DFT results

At the PBEsol+DMFT level, an O5Ti4(001) slab [I4/m] (6.2 Å thick) shows an electronic heat capacity coefficient γ of 20.682 mJ/(mol K²).